First-principles data

Within r²SCAN, Mo2Ni3P (Fd-3m) is found to have a volume of the unit cell (96 atoms) of 1292 Å³ and a volume per atom of 13.46 Å³. Within MACE-MPA-0 (machine-learned potential), monoclinic RuBiSb (P2_1/c) is found to have a volume of the unit cell of 279.4 Å³ and a number of formula units Z of 4. Within r²SCAN, rhombohedral Ni4Zn2AlGe (R-3m) is found to have a volume of the unit cell (hexagonal axes, 24 atoms) of 281.5 Å³ and a volume per atom of 11.73 Å³. tetragonal Hf2Al (I4/mcm) was studied in r²SCAN, where its volume of the unit cell (Z = 4) equals 243.0 Å³. Ca3SiO5 (P63mc) was studied in r²SCAN, where its volume of the unit cell (18 atoms) equals 244.8 Å³ and its volume per atom equals 13.60 Å³. Within r²SCAN, rhombohedral Zr3Ta4C7 (R3m) is found to have a volume of the unit cell (hexagonal axes) of 499.6 Å³ and a number of atoms in the cell of 42. monoclinic Ga2SeS2 (Cc) was studied in r²SCAN, where its volume of the unit cell equals 461.0 Å³, its number of atoms in the cell equals 20 and its volume per atom equals 23.05 Å³. rhombohedral SrPaCu10 (R3m) was studied in r²SCAN, where its volume of the unit cell (hexagonal axes) equals 533.5 Å³, its number of formula units Z equals 3 and its volume per atom equals 14.82 Å³. Within r²SCAN, monoclinic Ta5TiC6 (C2/m) is found to have a volume of the unit cell of 264.0 Å³ and a number of atoms in the cell of 24. Within PET-OMAD-S+D3(BJ) (machine-learned potential), orthorhombic CsPbBr2I (Amm2) is found to have a volume of the unit cell of 832.3 Å³ and a number of atoms in the cell of 20. Within r²SCAN, ZrRuPtZn (Pmmm) is found to have a volume of the unit cell of 62.42 Å³ and a number of formula units Z of 1. CrPt6Bi (P4/mmm) was studied in PBEsol, where its volume of the unit cell (Z = 1) equals 127.4 Å³ and its volume per atom equals 15.92 Å³. Within PBE+D3(BJ), trigonal TaSn2S4Se2 (P-3m1) is found to have a volume of the unit cell (9 atoms) of 199.3 Å³ and a volume per atom of 22.14 Å³. tetragonal RbCu2Sb2 (I4/mmm) was studied in r²SCAN, where its volume of the unit cell equals 240.8 Å³ and its number of atoms in the cell equals 10. Within r²SCAN, CsCl-type RuGa is found to have a volume of the unit cell of 26.96 Å³ and a number of atoms in the cell of 2. Within r2SCAN+rVV10, CoSb2Te5 (C2/m) is found to have a volume of the unit cell (16 atoms) of 464.8 Å³ and a volume per atom of 29.05 Å³. monoclinic Cd4HgTeSe4 (Cm) was studied in PET-OMat-S+D3(BJ) (machine-learned potential), where its volume of the unit cell equals 599.8 Å³, its number of formula units Z equals 2 and its volume per atom equals 29.99 Å³. Na2SnCl4 (Cmmm) was studied in PBEsol, where its volume of the unit cell equals 369.4 Å³, its number of atoms in the cell equals 14 and its volume per atom equals 26.39 Å³. Zn2CdHgS3Se (Pm) was studied in r²SCAN, where its volume of the unit cell equals 185.8 Å³ and its number of formula units Z equals 1. Within r2SCAN+U, monoclinic VAsO4 (P2_1/c) is found to have a volume of the unit cell of 298.6 Å³ and a number of atoms in the cell of 24. tetragonal VMn2Al5 (I4/mmm) was studied in PBEsol, where its volume of the unit cell equals 217.6 Å³ and its number of atoms in the cell equals 16. monoclinic Te2Se (C2) was studied in r²SCAN, where its volume of the unit cell equals 200.0 Å³ and its number of atoms in the cell equals 6. Within r²SCAN, monoclinic La3PS2 (C2/m) is found to have a volume of the unit cell of 630.7 Å³ and a number of atoms in the cell of 24. rhombohedral Hf4C3Bi2 (R-3m) was studied in r²SCAN, where its volume of the unit cell (hexagonal axes, 27 atoms) equals 495.2 Å³. cubic germanium oxide (Pa-3) was studied in HSE06, where its volume of the unit cell (12 atoms) equals 102.6 Å³. monoclinic Pb5S2I6 (C2/m) was studied in revTPSS, where its volume of the unit cell (26 atoms) equals 951.6 Å³. Within HSE06, rhombohedral V6O7 (R-3) is found to have a volume of the unit cell (hexagonal axes, Z = 3) of 394.3 Å³ and a volume per atom of 10.11 Å³. Within r2SCAN+rVV10, cubic dititanium carbide is found to have a volume of the unit cell (48 atoms) of 636.0 Å³. Within MS2, wurtzite InN (P63mc) is found to have a volume of the unit cell of 62.04 Å³ and a number of formula units Z of 2. Within r²SCAN, monoclinic Nb15O37 (C2/m) is found to have a volume of the unit cell (Z = 2) of 1466 Å³ and a volume per atom of 14.10 Å³. monoclinic Li2ZnBrCl3 (Cm) was studied in vdW-DF-cx, where its volume of the unit cell (14 atoms) equals 340.6 Å³. Within PBEsol, cubic TiIrCoAl (F-43m) is found to have a volume of the unit cell of 210.7 Å³ and a number of formula units Z of 4.